{"compound": "MgMnSe2", "space_group": "P-4m2", "system": "(100) face, MnSe-terminated, with MgSe beneath, from the bulk band edges", "method": "r2SCAN+rVV10", "VBM depth below vacuum [eV]": 6.32}
{"compound": "Rb3Pb2Br3Cl4", "space_group": "Imm2", "method": "r2SCAN+rVV10", "enthalpy of formation [eV atom⁻¹]": -1.67}